{"compound": "SiSn", "space_group": "Pm-3m", "method": "GFN1-xTB (tight binding)", "unit cell volume [Å³]": 34.40, "number of atoms in the cell": 2, "volume per atom [Å³]": 17.20}
{"compound": "Co3V3O8", "space_group": "R-3m", "method": "r2SCAN", "unit cell volume (hexagonal axes, 42 atoms) [Å³]": 426.3}
{"compound": "trigonal ordered Cd₀.₅Zn₀.₅S₀.₅Se₀.₅", "space_group": "P3m1, no. 156", "method": "r2SCAN", "unit cell volume (12 atoms) [Å³]": 288.7}
{"compound": "orthorhombic Cs₂SnBr₂ClI₃", "space_group": "Fmm2, no. 42", "method": "PET-OMAD-S (machine-learned potential)", "unit cell volume [Å³]": 1402, "number of formula units Z": 4}
{"compound": "Mg2ScWS3O3", "space_group": "P1", "method": "PET-OMAD-S (machine-learned potential)", "unit cell volume (10 atoms) [Å³]": 155.4}
{"compound": "cubic RhPtAl₂", "space_group": "Fm3̄m, no. 225", "method": "PBEsol", "unit cell volume (16 atoms) [Å³]": 219.7}
{"compound": "L12 Ni₃Si", "method": "MACE-MPA-0 (machine-learned potential)", "unit cell volume (Z = 1) [Å³]": 43.08}
{"compound": "GeSiN2O", "space_group": "Cm", "method": "PBEsol", "unit cell volume [Å³]": 256.4, "number of atoms in the cell": 20, "volume per atom [Å³]": 12.82}
{"compound": "orthorhombic Cs₂CuNbS₄", "space_group": "Fddd, no. 70", "method": "PBEsol", "unit cell volume (64 atoms) [Å³]": 1904, "volume per atom [Å³]": 29.75}
{"compound": "triclinic Fe₂Co₅PtNi₄", "space_group": "P1̄, no. 2", "method": "r2SCAN", "unit cell volume [Å³]": 136.1, "number of formula units Z": 1}
{"compound": "trigonal TiMoN₂", "space_group": "P3̄m1, no. 164", "method": "PET-MAD-S 1.6 (machine-learned potential)", "unit cell volume [Å³]": 39.58, "number of atoms in the cell": 4}
{"compound": "cubic Laves phase GdRh₂", "method": "PET-OMat-S (machine-learned potential)", "unit cell volume [Å³]": 434.3, "number of atoms in the cell": 24}
{"compound": "orthorhombic Ti₂GeO₆", "space_group": "Ibam, no. 72", "method": "r2SCAN+U", "unit cell volume [Å³]": 628.6, "number of formula units Z": 4}
{"compound": "monoclinic C₃IN", "space_group": "P2₁/m, no. 11", "method": "LDA", "unit cell volume (Z = 2) [Å³]": 194.1}
{"compound": "cubic SrCd₃Ti₄O₁₂", "space_group": "Im3̄, no. 204", "method": "r2SCAN", "unit cell volume [Å³]": 448.8, "number of atoms in the cell": 40, "volume per atom [Å³]": 11.22}
{"compound": "cubic ScRuZn₂", "space_group": "Fm3̄m, no. 225", "method": "r2SCAN", "unit cell volume [Å³]": 241.7, "number of formula units Z": 4}